First-principles data

Calculations on Hf2CN (space group P-3m1) with DFT (PBEsol) yield a unit cell volume of 47.48 Å³ and a number of atoms in the cell of 4.

With DFT (PBEsol), we obtain for PdCoGeSi (space group P4mm) a volume of the conventional unit cell (Z = 1) of 52.95 Å³.

Calculations on AuPbF8 (space group P-1) with r2SCAN meta-GGA yield a volume of the conventional unit cell (Z = 2) of 293.4 Å³.

With r2SCAN meta-GGA, we obtain for molybdenum monoarsenide (space group Cmcm) a unit cell volume of 132.8 Å³, a number of atoms in the cell of 8 and a volume per atom of 16.60 Å³.

With DFT (PBEsol), we obtain for MnNbLaGe2 (space group I-4m2) a conventional cell volume of 191.9 Å³ and a number of atoms in the cell of 10.

With DFT (PBE), we obtain for La3Sc (space group Pm-3m) a unit-cell volume (4 atoms) of 134.5 Å³.

With r2SCAN meta-GGA, we obtain for Ti6GaSi (space group P-6m2) a unit-cell volume of 126.3 Å³, a number of formula units Z of 1 and a volume per atom of 15.79 Å³.

With r²SCAN+rVV10, we obtain for Si2BAs (space group I-42d) a conventional cell volume (16 atoms) of 258.2 Å³.